Calculated properties

Compound	Space group	Case	measured	Theory	Remark	Surface energy [J m-2]
SrBi₂O₆(101̄1) surface	P6₃/mcm	8.8 Å thick film	-	PBEsol	-	1.03
ZnTe(100) surface	Pmmn	8.6 Å thick film	ZnTe (F-43m): surface energy 0.56 J/m² ((110) face, fracture energy, fracture experiments)	PBEsol	-	0.29
Ba3Lu2O6	I4/mmm	(103) surface, ending in Ba over 2 O	-	r2SCAN	-	0.94
fluorite-type PtGa2	Fm-3m	(100) surface, ending in half a plane of Ga over Pt	-	r2SCAN	-	1.36
Y4Zr3O12	P-1	(1-20) surface	-	r²SCAN+rVV10	-	1.27
Hf₄AlP(111) surface	I422	-	-	r2SCAN	-	2.21
CaPtCuGa2	P4/nmm	(100) surface, 8.5 Å film	-	PET-OMat-S (machine-learned potential)	-	0.88
MgSc4Al5	P4/mmm	(101) surface, 6.2 Å film	-	HSE06	doubtful: it includes the strain energy of another functional's geometry	1.38